First-principles data

| Formula | Symmetry | Case | Theory | Remark | Result |
|---|---|---|---|---|---|
| CaLaAsTe | R3m | - | r²SCAN+rVV10 | - | effective mass of electrons 0.38 m0 |
| LaHfNbO₆ | No. 163 | - | r²SCAN shifted to the HSE06 gap | - | refractive index at 589 nm (E ⊥ c) 2.11; RI at 589 nm (along c) 2.02 |
| PdSO₄ | No. 15 | interstitial H atom (Hᵢ) | r²SCAN with HSE06 band edges | - | zero-phonon line for hole capture in charge state 0 1.96 eV; lattice relaxation energy for hole capture by the 0 charge state 1.39 eV |
| Bi₂TeS₂ | No. 160 | interstitial Te (Teᵢ), at the allowed chemical potentials that minimize its formation energy | r²SCAN+rVV10 with HSE06 band edges | further charges may be stable | formation energy E_f of the defect with charge +4 for a Fermi level at the top of the valence band -0.70 eV; formation energy E_f of the defect with charge +3 for a Fermi level at the top of the valence band 0.39 eV; formation energy E_f of the defect with charge +2 for a Fermi level at the top of the valence band 0.67 eV; formation energy E_f of the defect with charge -1 for a Fermi level at the top of the valence band 3.64 eV |
| chalcopyrite MgGeP₂ | - | interstitial P (Pᵢ), at the allowed chemical potentials that minimize its formation energy | r²SCAN with HSE06 band edges | - | formation energy E_f of the defect with charge +3 for a Fermi level at the top of the valence band 1.59 eV; formation energy E_f of the defect with charge +2 for a Fermi level at the top of the valence band 1.97 eV; formation energy E_f of the defect with charge +1 for a Fermi level at the top of the valence band 1.71 eV; formation energy E_f of the defect with charge 0 for a Fermi level at the top of the valence band 2.51 eV; formation energy E_f of the defect with charge -1 for a Fermi level at the top of the valence band 3.64 eV; formation energy E_f of the defect with charge -2 for a Fermi level at the top of the valence band 6.21 eV |
| TiAl3-type TaPt₃ | - | constrained to the VPt₃ lattice | r2SCAN meta-GGA | - | lowest q = 0 optical phonon frequency ν_opt (minus sign if imaginary) 138.4 1/cm |
| GdNi₀.₇₅Fe₀.₂₅O₃ | No. 62 | random mixed crystal | r²SCAN+U | - | mixing enthalpy 5.1 meV atom⁻¹; solid-solution interaction parameter W 0.135 eV per shared site; net spin magnetic moment per atom 1.80 μB per atom; density 7.91 g cm⁻³; excess volume relative to Vegard's law 0.3 % |
| CuAu | No. 51 | - | PET-OMAD-S (machine-learned potential) | - | lowest q = 0 optical phonon frequency ν_opt (minus sign if imaginary) 49.31 1/cm |
| FeV₄O₁₂ | No. 1 | - | r²SCAN+U | - | ΔE_hull 107 meV atom⁻¹; density 3.17 g cm⁻³ |
| Na2CaBiH | P4/mmm | - | r2SCAN meta-GGA | - | conduction-band density-of-states effective mass 0.80 m0; effective conduction band density of states (300 K) 1.8e+19 cm^-3; energy difference between the first and second conduction bands 0.00 eV; hole effective mass 0.41 m0; hole density-of-states effective mass 0.54 m0; effective DOS Nv (T = 300 K) 9.8e+18 cm^-3 |
| Rb2ThF6 | P-62m | Ba on Rb's site | r²SCAN with HSE06 band edges | further charges may be stable | (+/0) level relative to the valence band maximum 7.01 eV; (+/0) level's depth below the conduction band minimum 1.71 eV |
| Pt₂Cu₅Al | No. 55 | - | r2SCAN meta-GGA | - | partial DOS of Pt 5d states at EF per eV and Pt atom 0.19; partial DOS of Cu 3d states at EF per eV and Cu atom 0.083; partial DOS of Al 3p states at EF per eV and Al atom 0.29 |
| Sc2MnAl | P4/mmm | - | r2SCAN meta-GGA | - | electronic density of states at the Fermi level N(EF) 0.71 per eV per atom |
| Cs₂PuCl₆ | No. 164 | - | r²SCAN+rVV10 and HSE06 | - | static dielectric constant ε0 6.1 |
| Hf3Ru4Al | R-3m | - | r2SCAN meta-GGA | - | Fermi-level DOS including spin-orbit effects 0.39 per eV per atom; cohesive energy with SOC 6.61 eV per atom |
| Y₄PdTe | No. 62 | - | r2SCAN meta-GGA | - | mean atoms-in-molecules (AIM) basin volume for Y 21.3 Å3; mean atoms-in-molecules (AIM) basin volume for Pd 37.0 Å3; mean atoms-in-molecules (AIM) basin volume for Te 40.4 Å3 |